DFT results

zirconium monogermanide in F-43m by MACE-MPA-0 (machine-learned potential) → volume of the conventional unit cell 230.2 Å³, number of atoms in the cell 8, volume per atom 28.78 Å³
BeCu4S4Te in R3m by DFT (r2SCAN) → volume of the conventional unit cell (hexagonal axes, 30 atoms) 538.3 Å³, volume per atom 17.94 Å³
Sn2GePb in Pm by PET-OMAD-S (machine-learned potential) → volume of the conventional unit cell 530.4 Å³, number of formula units Z 4
Ti2NiSi2 in P4/mbm by MACE-MPA-0 (machine-learned potential) → volume of the conventional unit cell 138.5 Å³, number of formula units Z 2
NiFe in Pmm2 by DFT (LDA) → volume of the conventional unit cell 62.42 Å³, number of atoms in the cell 6
MgZnO2 in P3m1 by DFT (LDA) → volume of the conventional unit cell (4 atoms) 46.00 Å³
HfTiC2 in R-3m by DFT (r2SCAN) → volume of the conventional unit cell (hexagonal axes) 136.0 Å³, number of formula units Z 3
SiSn in P63mc by DFT-PBEsol → volume of the conventional unit cell 107.7 Å³, number of formula units Z 2
ordered CoGe0.25Si0.75 in R3 by DFT-PBE → volume of the conventional unit cell (hexagonal axes, 24 atoms) 271.8 Å³, volume per atom 11.32 Å³
TiGa2Al in I-4m2 by HSE03+SOC → volume of the conventional unit cell 124.6 Å³, number of formula units Z 2, volume per atom 15.58 Å³
Rh2Ga2Ge in P-3m1 by r2SCAN+rVV10 → volume of the conventional unit cell 76.75 Å³, number of formula units Z 1, volume per atom 15.35 Å³
HfTeCl2 in R3m by PBEsol+D3(BJ)+SOC → volume of the conventional unit cell (hexagonal axes, 12 atoms) 252.0 Å³
MoNCl in Pmmn by DFT (r2SCAN) → volume of the conventional unit cell (Z = 2) 103.9 Å³
Fe2CoAl4 in I4/mmm by DFT (r2SCAN) → volume of the conventional unit cell 167.0 Å³, number of formula units Z 2, volume per atom 11.93 Å³
NiAlGe in F-43m by HSEsol → volume of the conventional unit cell 170.4 Å³, number of formula units Z 4
SrSnSe2 in Fd-3m by DFT-PBE → volume of the conventional unit cell 1920 Å³, number of atoms in the cell 64
TaNb2Mo3 in P2/m by DFT (r2SCAN) → volume of the conventional unit cell (6 atoms) 100.2 Å³
Co2MnSiO6 in R3 by r2SCAN+U → volume of the conventional unit cell (hexagonal axes) 280.2 Å³, number of formula units Z 3
NiRuSbTe3 in P2_1 by DFT (r2SCAN) → volume of the conventional unit cell (Z = 2) 266.0 Å³
copper selenophosphate in I-42m by DFT (r2SCAN) → volume of the conventional unit cell (16 atoms) 327.0 Å³, volume per atom 20.44 Å³
MgCd3Zn2Te6 in P3m1 by DFT-PBEsol → volume of the conventional unit cell (12 atoms) 383.7 Å³
VPt2S6 in C2/m by r2SCAN+D3(BJ) → volume of the conventional unit cell (Z = 2) 347.2 Å³
Hf6AlP2 in P2_1/c by r2SCAN+rVV10 → volume of the conventional unit cell 656.6 Å³, number of atoms in the cell 36
La2SnBr2 in R-3m by optPBE-vdW → volume of the conventional unit cell (hexagonal axes) 551.8 Å³, number of formula units Z 3